According to r²SCAN, YPtCuGa2 (#129) has a bandwidth of hyperbolic dispersion of 0.00 eV and an average imaginary part of the interband relative permittivity (800–2500 nm) of 35.